Calculated properties

According to DFT (r2SCAN), β′-MgAg has a conventional cell volume of 36.06 Å³ and a number of formula units Z of 1.

According to DFT (r2SCAN), Ga2Ge7 in Pmma, No. 51 has a volume of the unit cell (Z = 8) of 1572 Å³.

According to DFT (r2SCAN), Mo2Cr in P-3m1, No. 164 has a conventional cell volume (3 atoms) of 44.34 Å³.

According to AM05, Zr in Fm-3m, No. 225 has a cell volume (4 atoms) of 89.72 Å³ and a volume per atom of 22.43 Å³.

According to SOGGA, ordered Zr2Se0.5S0.5 in P-6m2, No. 187 has a unit cell volume (6 atoms) of 121.6 Å³ and a volume per atom of 20.26 Å³.

At the optPBE-vdW level, L12-ordered Pt3Cu shows a cell volume V (Z = 1) of 60.03 Å³.

At the r²SCAN+rVV10 level, Cs3Cu2Cl5 in Pnma, No. 62 shows a conventional cell volume of 1224 Å³ and a number of formula units Z of 4.

According to DFT (r2SCAN), Cu6S5 in P-3m1, No. 164 has a volume of the unit cell (Z = 1) of 177.9 Å³.